Calculated properties

Crystal; Symmetry; Method; Result
Y3Rh3Zn; Cmcm; r2SCAN; "average Y Bader charge 1.61 e; average Rh Bader charge -1.58 e; average Zn Bader charge -0.10 e"
LiSr4B3N6; Im-3m; r2SCAN; "principal EFG component V_zz at the Li site 0.00 ×10²¹ V/m²; principal EFG component V_zz at the Sr site -8.07 ×10²¹ V/m²; electric field gradient asymmetry η at the strontium nucleus 0.00; magnitude of the Sr quadrupole coupling constant 59.5 MHz; Sr NQR frequency ν_NQR (highest line) 9.92 MHz; principal EFG component V_zz at the B site -3.47 ×10²¹ V/m²"